DFT results

According to r²SCAN, MgMn4Rh5 (P4/mmm) has a resistivity times mean free path along worst axis of 77.0 ×10⁻¹⁶ Ω m².

At the r²SCAN level, Mn3B4 (Immm) shows a resistivity times mean free path along worst axis of 23.8 ×10⁻¹⁶ Ω m² and a spin polarisation of current of 41 %.

At the r2SCAN+rVV10 level, Bi4Ca3Sn (Pmn2_1) shows a resistivity times mean free path along worst axis of 71.8 ×10⁻¹⁶ Ω m².

According to r²SCAN, P2Sc6Se3Te (C2/m) has a resistivity times mean free path along worst axis of 68.7 ×10⁻¹⁶ Ω m².

According to r2SCAN+rVV10, Se2SnY3 (C2/c) has a resistivity times mean free path along worst axis of 32.4 ×10⁻¹⁶ Ω m².

According to r²SCAN, Au2Pd5Ti (I4/mmm) has a resistivity times mean free path along worst axis of 22.6 ×10⁻¹⁶ Ω m².

According to r²SCAN, CuGa8Pd2 (C2/m) has a resistivity times mean free path along worst axis of 24.7 ×10⁻¹⁶ Ω m².

At the r²SCAN level, SrAg3Au (Cmcm) shows a resistivity times mean free path along worst axis of 19.2 ×10⁻¹⁶ Ω m².

According to r²SCAN, Ti5PdZn2 (I4/mmm) has a resistivity times mean free path along worst axis of 138 ×10⁻¹⁶ Ω m².

At the r2SCAN+rVV10 level, NiSe6V2 (C2/m) shows a resistivity times mean free path along worst axis of 320 ×10⁻¹⁶ Ω m².

According to r²SCAN, ZrP2 (P4/nmm) has a resistivity times mean free path along worst axis of 64.9 ×10⁻¹⁶ Ω m².

According to r²SCAN, Au3Bi2Ga (Imm2) has a resistivity times mean free path along worst axis of 14.2 ×10⁻¹⁶ Ω m².

At the r²SCAN level, Ir2Sn4Sr3 (C2/m) shows a resistivity times mean free path along worst axis of 40.6 ×10⁻¹⁶ Ω m².

At the r²SCAN level, BiN4U3 (P4/mmm) shows a resistivity times mean free path along worst axis of 288 ×10⁻¹⁶ Ω m² and a spin polarisation of current of 76 %.

At the r²SCAN level, In4NiYb (Cmcm) shows a resistivity times mean free path along worst axis of 24.6 ×10⁻¹⁶ Ω m².

According to r²SCAN, CuNi5Sb2 (I4/mmm) has a resistivity times mean free path along worst axis of 10.4 ×10⁻¹⁶ Ω m² and a spin polarisation of current of 51 %.